Calculated properties

CuCoO(AsO4) (Pnnm) was studied in r²SCAN+U+rVV10, where its unit cell volume (Z = 4) equals 412.2 Å³.
cubic LiMg$_2$Pt (Fm-3m, cubic) was studied in GGA-PBE, where its unit cell volume equals 265.9 Å³, its number of atoms in the cell equals 16 and its volume per atom equals 16.62 Å³.
monoclinic Cd$_2$Zn$_4$S$_3$Te$_2$Se (Cm, monoclinic) was studied in Stillinger-Weber (force field), where its unit cell volume (Z = 2) equals 591.7 Å³.
Mg14ZnGa (P-6m2) was studied in r2SCAN meta-GGA, where its cell volume V (Z = 1) equals 341.0 Å³.
Within r2SCAN meta-GGA, rhombohedral ScTi$_4$S$_8$ (R-3m, rhombohedral) is found to have a unit cell volume (hexagonal axes, 39 atoms) of 739.4 Å³ and a volume per atom of 18.96 Å³.
Mg4Zn4TeSSe6 (Cm) was studied in MACE-MPA-0 (machine-learned potential), where its volume of the unit cell equals 821.2 Å³ and its number of formula units Z equals 2.
Within r²SCAN+rVV10, orthorhombic AgTaWO$_6$ (Ima2, orthorhombic) is found to have a cell volume V (36 atoms) of 550.8 Å³.
Within DFT-LDA, rhombohedral Ba$_2$CuZn (R3m, rhombohedral) is found to have a cell volume (hexagonal axes) of 393.0 Å³ and a number of formula units Z of 3.
ordered HgSe0.25S0.25Te0.5 (Pm) was studied in DFT-LDA, where its unit cell volume equals 239.9 Å³ and its number of atoms in the cell equals 8.
Within GGA-PBEsol, HfTi2N3 (Immm) is found to have a unit cell volume (12 atoms) of 120.9 Å³.
Within r2SCAN meta-GGA, tetragonal ZnGa (I4$_1$md, tetragonal) is found to have a unit cell volume of 131.6 Å³ and a number of formula units Z of 4.
orthorhombic Bi$_2$NiO$_5$ (Pbam, orthorhombic) was studied in r²SCAN+U+rVV10, where its unit-cell volume (Z = 4) equals 425.0 Å³.
Within GGA-PBEsol, hexagonal HfZrCSb (P6$_3$mc, hexagonal) is found to have a cell volume V of 137.6 Å³, a number of atoms in the cell of 8 and a volume per atom of 17.20 Å³.
Within PET-OMat-S (machine-learned potential), cubic MgLu$_2$Ag (Fm-3m, cubic) is found to have a volume of the unit cell of 384.1 Å³ and a number of atoms in the cell of 16.
hexagonal RuPt (P-6m2, hexagonal) was studied in r2SCAN meta-GGA, where its unit cell volume equals 28.85 Å³, its number of formula units Z equals 1 and its volume per atom equals 14.42 Å³.
Within DFT-LDA, rhombohedral AgSnBi (R-3m, rhombohedral) is found to have a conventional cell volume (hexagonal axes) of 497.0 Å³, a number of formula units Z of 6 and a volume per atom of 27.61 Å³.
Within r2SCAN meta-GGA, MgLuNO (Pmma) is found to have a cell volume of 108.6 Å³ and a number of atoms in the cell of 8.
rhombohedral Y$_6$WSe$_{12}$ (R-3, rhombohedral) was studied in GGA-PBEsol, where its unit cell volume (hexagonal axes, 57 atoms) equals 1454 Å³.
orthorhombic Hg$_2$SeTe (I2$_1$2$_1$2$_1$, orthorhombic) was studied in r2SCAN meta-GGA, where its unit cell volume equals 1039 Å³ and its number of formula units Z equals 8.
Within r²SCAN+rVV10, orthorhombic FrAgS (Cmcm, orthorhombic) is found to have a volume of the unit cell (Z = 4) of 406.1 Å³ and a volume per atom of 33.84 Å³.
GeSi5 (P2/c) was studied in PET-OMat-S (machine-learned potential), where its unit-cell volume equals 250.6 Å³ and its number of formula units Z equals 2.
In2Te5 (I4/m) was studied in GGA-PBEsol, where its unit-cell volume (Z = 2) equals 465.1 Å³.
La2AlTe (Cmcm) was studied in r²SCAN+rVV10, where its unit cell volume equals 513.1 Å³ and its number of atoms in the cell equals 16.
monoclinic Pb$_4$GeSn$_3$ (P2, monoclinic) was studied in DFT-LDA, where its volume of the unit cell equals 268.3 Å³, its number of formula units Z equals 1 and its volume per atom equals 33.54 Å³.